DFT results

Compound, Symmetry, Case, expt., Functional, Calculated band gap [eV]
AgPF6, Fm-3m, -, -, r²SCAN, 3.90
Ga0.867B0.133N, #186, substitutionally disordered alloy, -, HSE, 3.22
SnAu2RhBa8, #10, -, -, r²SCAN, 0.00
strontium thiogallate (SrGa2S4), #97, -, "SrGa2S4 (orthorhombic, Fddd): band gap 4.4 eV", HSE, 3.87
YPd2Si2, -, "(100) film, about 8 Å thick", -, HSE, 0.00
SrBaS2O6, #148, on the lattice of BaSrSe2O6, -, r2SCAN+D4, 4.74
Zr2VS4, C2/m, -, -, HSE, 0.00
KSeO4, #2, +1.5% uniaxial strain along [100], -, HSE, 5.70
ZnNiPt2, #139, no spin, -, r²SCAN, 0.00
carbon dioxide (CO2), #166, at 6 GPa, -, rVV10, 6.58
CoMnCaGe2, #119, -, -, HSE, 0.00
Cd3Gd, #194, -, -, r²SCAN, 0.00